formula	space group	theory	remark	result
magnesium boronitride (Mg$_3$BN$_3$)	P4/mmm	r2SCANh	-	net magnetic moment 0.00 μB per formula unit
MnZn	Pm-3m	PBE	not the ground state	net moment 2.82 μB per formula unit
Ga1 N1 Zr2	P6$_3$/mmc	r2SCAN	-	net magnetic moment 0.00 μB per formula unit
magnesium selenide (MgSe)	P6$_3$/mmc	HSE06+D3	-	total spin moment 0.00 μB per formula unit
RhIrO4	P21/c	PBEsol	-	magnetic moment 0.00 μB per formula unit
Bi1 O2 Sm2	I4/mmm	r2SCAN	4f moments left out	total magnetic moment per formula unit 0.00 μB
Au5 V1	C2/m	r2SCAN	-	net magnetic moment per formula unit 0.00 μB
Ag2 S3	C2/c	r2SCAN+rVV10	-	magnetic moment 0.00 μB/formula unit
NaSbF6	P312	r2SCAN	-	magnetic moment 0.00 μB per formula unit
SrPbRu2O6	Imm2	PBE	another spin order may be lower	magnetic moment 3.70 μB per formula unit
Co1 Mn2 O5	P2$_1$	r2SCAN+U	-	total spin moment 6.0 μB per formula unit
Cl2 H6 N2 Sr1	C2/m	r2SCAN+rVV10	-	net magnetic moment 0.00 μB/formula unit
O4 Ti1 V1	I4$_1$md	r2SCAN+U	-	net moment 1.00 μB per formula unit
MnSnAl	P42/mmc	PBEsol+SOC	another spin order may be lower	total magnetic moment 1.57 μB/formula unit
Bi2 Hf2 Si3	P2$_1$/m	r2SCAN+rVV10	-	total magnetic moment 0.00 μB per formula unit
HgMnGaF6	P321	r2SCAN	another spin order may be lower	net magnetic moment per formula unit 5.27 μB
Ag2 Ge1 Hg1 Se4	I-4	r2SCAN+rVV10	-	net moment per formula unit 0.00 μB
Ni14RhGa	Amm2	r2SCAN	-	net moment 10.04 μB per formula unit
barium fluorozirconate (BaZrF$_6$)	R-3m	r2SCAN	-	net magnetic moment 0.00 μB per formula unit
Ir2 La1 O6	P-31m	PBEsol	other calculations of this phase find no net moment	total magnetic moment per formula unit 2.75 μB
B4 Co3 Mn3 O12	R3	PBE+U	another spin order may be lower	total magnetic moment 6.01 μB/formula unit
Pt1 Sr2	Pnma	r2SCAN	-	total spin moment 0.00 μB per formula unit
Ga2 Pa1	I4$_1$/amd	r2SCAN	the magnetic order is undecided	net magnetic moment per formula unit 0.00 μB
Mg1 Mn1 Mo2 N4	P-3m1	PBEsol	another spin order may be lower	total magnetic moment 1.93 μB per formula unit
CoIr7	Fm-3m	PBEsol	-	total spin moment per formula unit 2.46 μB
Sc6InAl3	P21/m	r2SCAN	-	net magnetic moment 0.00 μB per formula unit
AgZnAl	P-3m1	r2SCAN	-	magnetic moment per formula unit 0.00 μB
Ta4Re5	I4/mmm	PBE	-	magnetic moment per formula unit 0.00 μB
RbLiMgO2	I-4m2	r2SCAN	-	total spin moment 0.00 μB per formula unit
Bi1 In1 O2	P6$_3$/mmc	r2SCANh	-	net magnetic moment 0.00 μB/formula unit
Ba2 Ca2 Cu2 Ga2 O6 S1 Se1	Pmma	HSE06+D3	-	net moment 0.00 μB per formula unit
Br1 Cl5 Mn1 Rb2	I4mm	PBEsol+U	other calculations of this phase find no net moment	net magnetic moment 2.99 μB/formula unit